Simulation summary

[a learned potential, harmonic, at constant volume, on a structure that the potential relaxed and DFT didn't] MnVO4 (C2/m): harmonic phonon heat capacity at 298 K calculated with a machine-learned potential = 108.0 J/(mol K)
[r2SCAN meta-GGA] tetragonal Ba₃Sc₂O₅Te (P4/mmm): vibrational contribution to the entropy at 50 K = 35 J/(mol K), vibrational contribution to the entropy at 100 K = 106 J/(mol K), vibrational contribution to the entropy at 200 K = 224 J/(mol K), vibrational contribution to the entropy at 298 K = 315 J/(mol K), vibrational contribution to the entropy at 600 K = 491 J/(mol K), vibrational contribution to the entropy at 1000 K = 628 J/(mol K)
[r2SCAN meta-GGA] rhombohedral Sc₈GeTe₄Se₃ (R3̄m): E_above_hull = 26 meV/atom, cohesive energy = 4.78 eV atom⁻¹, DOS at EF = 0.53 per eV per atom, band value of the electronic specific heat coefficient = 19.8 mJ/(mol K²), ρ = 5.33 g/cm³, spin-orbit-corrected formation energy per atom = -1.481 eV atom⁻¹
[PBEsol+DMFT] tetragonal Hf₃Ru₂Pt (P4/mmm): electronic specific heat coefficient = 8.952 mJ/(mol K²)
[r2SCAN meta-GGA] MnRu2Zn (P4/mmm): E_above_hull = 49 meV/atom, cohesive energy = 4.39 eV atom⁻¹, DOS at EF = 0.44 per eV per atom, band value of the electronic specific heat coefficient = 4.12 mJ/(mol K²), ρ = 10.08 g/cm³
[GGA-PBEsol] 2H-YCuO₂: lowest zone-centre optic mode frequency (negative when imaginary) = 36.04 cm-1, orientation-averaged linear thermal expansion coefficient αL(300 K) = 1.160 ppm/°C, linear thermal expansivity normal to the c-axis at 300 K = 2.130 ppm/°C, linear thermal expansivity along c at 300 K = -0.780 ppm/°C, Grüneisen constant γ at 300 K = 0.192, constant-pressure heat capacity (Cp) at 300 K = 81.28 J/(mol K)
[r2SCAN meta-GGA] orthorhombic magnesium selenate (MgSeO₄) (Cmcm): Cv (T = 50 K) = 13.2 J/(mol K), Cv (T = 100 K) = 41.4 J/(mol K), Cv (T = 200 K) = 82.8 J/(mol K), Cv (T = 298 K) = 105.6 J/(mol K), Cv (T = 600 K) = 133.8 J/(mol K), Cv (T = 1000 K) = 143.4 J/(mol K)
[r2SCAN meta-GGA] hexagonal Hf₆Zr₂Mn (P6̄2m): E_above_hull = 79 meV/atom, cohesive energy = 5.83 eV atom⁻¹, DOS at EF = 0.78 per eV per atom, band value of the electronic specific heat coefficient = 16.47 mJ/(mol K²), ρ = 11.1 g/cm³, spin-orbit-corrected formation energy per atom = 0.034 eV atom⁻¹
[r2SCAN meta-GGA] cubic LaMgAg₄ (F4̄3m): E_above_hull = 41 meV/atom, cohesive energy = 3.07 eV atom⁻¹, DOS at EF = 0.49 per eV per atom, band value of the electronic specific heat coefficient = 6.90 mJ/(mol K²), ρ = 7.75 g/cm³
[PBEsol+DMFT] tetragonal HfFe₂B₂ (I4/mmm), +1.5% biaxial strain in the (001) plane: electronic specific heat coefficient = 26.990 mJ/(mol K²)
[r2SCAN meta-GGA] trigonal Ta₃W₄Mo₂ (P3̄m1): E_above_hull = 70 meV/atom, cohesive energy = 7.52 eV atom⁻¹, DOS at EF = 0.40 per eV per atom, band value of the electronic specific heat coefficient = 8.55 mJ/(mol K²), ρ = 16.54 g/cm³, spin-orbit-corrected formation energy per atom = -0.077 eV atom⁻¹
[r2SCAN meta-GGA] tetragonal RhSbO₄ (I4₁md): Cv (T = 50 K) = 10.8 J/(mol K), Cv (T = 100 K) = 39.0 J/(mol K), Cv (T = 200 K) = 81.6 J/(mol K), Cv (T = 298 K) = 106.8 J/(mol K), Cv (T = 600 K) = 135.6 J/(mol K), Cv (T = 1000 K) = 144.6 J/(mol K)
[r2SCAN+rVV10] non-crystalline silicon strontium oxynitride (Si₀.₈₇Sr₀.₁₃O₀.₄₆₂N₀.₉₃₉) (remark: a learned potential made the glass): phonon entropy at 300 K = 1.55 k_B per atom, zero-point energy = 103 meV/atom
[r2SCAN, harmonic] hexagonal strontium fluoride (SrF₂) (P6̄2m): edge wavenumber ratio ν_high/ν_low for the first gap in the r2SCAN lattice vibration spectrum (1 in the absence of a gap) = 1, zero-point energy (ZPE) calculated with r2SCAN = 39.5 meV/atom, r²SCAN-calculated S_vib at 298 K = 84.6 J/(mol K) [lab value: SrF2 (Fm-3m): standard entropy 82.1 J/(mol K) (298 K)]
[r2SCAN+rVV10] rhombohedral As₈Se₃ (R3̄m): E_above_hull = 22 meV/atom, cohesive energy = 3.00 eV atom⁻¹, DOS at EF = 0.09 per eV per atom, band value of the electronic specific heat coefficient = 2.3 mJ/(mol K²), ρ = 5.57 g/cm³
[r2SCAN+U] monoclinic LaTi(PO₄)₂ (C2): Cv (T = 50 K) = 31 J/(mol K), Cv (T = 100 K) = 83 J/(mol K), Cv (T = 200 K) = 155 J/(mol K), Cv (T = 298 K) = 198 J/(mol K), Cv (T = 600 K) = 259 J/(mol K), Cv (T = 1000 K) = 283 J/(mol K)